DFT results

Within LDA, rock-salt lead sulfide is found to have a unit cell volume (8 atoms) of 200.4 Å³ and a volume per atom of 25.04 Å³.
Within GGA-PBE, α-molybdenum diboride (space group P6/mmm) is found to have a unit cell volume of 26.57 Å³, a number of atoms in the cell of 3 and a volume per atom of 8.857 Å³.
Ni₃Mn₃Ge₂ (space group Amm2) was studied in GGA-PBE, where its cell volume V (Z = 2) equals 191.4 Å³.
Within r²SCAN, CaHfSb2 (space group R-3m) is found to have a cell volume (hexagonal axes, 12 atoms) of 335.9 Å³ and a volume per atom of 27.99 Å³.
Be3(SO4)2Cl2 (space group C2221) was studied in HSE, where its unit cell volume equals 1108 Å³, its number of formula units Z equals 4 and its volume per atom equals 18.47 Å³.
Within GGA-PBE, zuktamrurite (iron diphosphide) is found to have a conventional cell volume (Z = 2) of 76.20 Å³.
MgYSiGe2 (space group P3m1) was studied in r²SCAN+SOC, where its cell volume equals 107.2 Å³ and its number of formula units Z equals 1.
NiCo₂Nb₃Si₃ (space group Pnma) was studied in r²SCAN, where its unit cell volume equals 477.0 Å³ and its number of atoms in the cell equals 36.
TiAg₂BaSe₄ (space group Pma2) was studied in r²SCAN, where its cell volume V (16 atoms) equals 486.4 Å³ and its volume per atom equals 30.40 Å³.
ordered LiNb₀.₅Ta₀.₅O₃ (space group R3) was studied in GGA-PBE, where its unit cell volume (hexagonal axes, 30 atoms) equals 346.3 Å³ and its volume per atom equals 11.54 Å³.
Cu₂YAl (space group Fm3̄m) was studied in HSE, where its cell volume V equals 269.6 Å³ and its number of formula units Z equals 4.
Within vdW-DF2, ordered GaSb₀.₅P₀.₅ (space group Pmc2₁) is found to have a unit cell volume (8 atoms) of 223.1 Å³.
Within MACE-MPA-0 (machine-learned potential), lead scandium tantalate (Pb₂ScTaO₆) (space group Amm2) is found to have a cell volume V of 285.9 Å³ and a number of formula units Z of 2.
Within r²SCAN, ZrLu₂F₁₀ (space group P2₁) is found to have a volume of the conventional unit cell of 418.6 Å³ and a number of formula units Z of 2.
MgHfN2 (space group Fdd2) was studied in r²SCAN, where its conventional cell volume (32 atoms) equals 446.7 Å³ and its volume per atom equals 13.96 Å³.
NiPdPt₂Fe₂ (space group Cm) was studied in PET-OMat-S (machine-learned potential), where its conventional cell volume equals 156.6 Å³ and its number of formula units Z equals 2.